DFT results

Compound  Symmetry  System  Functional  Remark  Result
HoPS  #62  -  r2SCAN  -  field gradient Vzz (P) -11.3 ×10²¹ V/m²; field gradient's asymmetry (P) 0.57
L12 VIr3  -  -  r2SCAN  -  states at the Fermi level 0.44 per eV per atom
nickel orthotitanate (Ni2TiO4)  #227  -  r2SCAN+U  -  formation energy -2.1 eV/atom
LaPdPtGe2  #129  -  r2SCAN  -  volume 19 Å³/atom
Be2Si2As3P  C2  Nb on Si's site  r2SCAN with HSE06 band edges  -  transition level above valence band (+1/0) 0.47 eV; transition level below conduction band (+1/0) 1.13 eV; transition level above valence band (0/-1) 1.24 eV; transition level below conduction band (0/-1) 0.36 eV
La2Rh2In  #71  -  r2SCAN  -  reflectance (450 nm) 48 %; reflectance (550 nm) 47 %; reflectance (633 nm) 49 %; reflectance (650 nm) 49 %
Ga2SeS  #160  two-dimensional structure, 2-layer  LDA  -  hole mass (harmonic mean over directions) 2.819 m_e
Fe3Ir8  C2/m  +1.12% shear strain between [001] and [010]  PBEsol+DMFT  -  largest lasting moment of a d shell in the paramagnet 1.176 μB; largest instantaneous moment of a d shell 2.150 μB; mass enhancement of the quasiparticles 1.806
Y2Cd3Pb3  #47  -  r2SCAN  -  nearest neighbours (Cd–Cd) 3.14 Å; nearest neighbours (Y–Pb) 3.22 Å; nearest neighbours (Cd–Pb) 3.27 Å
amorphous Si60N40 (mass density 2.742 g cm⁻³)  -  -  r2SCAN  a learned potential made the glass  static dielectric constant 13.043
CuCrV4O12  #5  -  r2SCAN+U  -  field gradient Vzz (Cu) 2.08 ×10²¹ V/m²; field gradient's asymmetry (Cu) 0.84; quadrupole coupling size (Cu) 11.1 MHz; highest NQR line (Cu) 6.15 MHz; field gradient Vzz (Cr) 1.00 ×10²¹ V/m²; field gradient's asymmetry (Cr) 0.25
KPbCeCl6  #163  -  r2SCAN+U  -  energy above hull 43 meV/atom; density 3.21 g/cm³
CrNi9Sb2  #123  -  r2SCAN  -  site moments (Cr) 2.60 μB
RbNaS  #129  V_Rb  r2SCAN+rVV10 with HSE06 band edges  further charges may be stable  emission width at 300 K (electron capture at charge 0) 0.41 eV
Pb2CdO2Br2  #12  -  r2SCAN+rVV10  -  layer thickness between outermost nuclei 4.06 Å; layer spacing in the crystal 6.66 Å; shortest contact between layers 3.68 Å
Mg2AgAu3Cd10  Cm  -  PBEsol  -  density of states within about 0.4 eV of the Fermi level 0.277 states/eV per atom